Computed values

Y3Ir2Al9 (No. 71)
functional: r²SCAN
ΔHf: -0.72 eV/atom

SrPbSSe (No. 123)
functional: r²SCAN
ΔHf: -1.54 eV/atom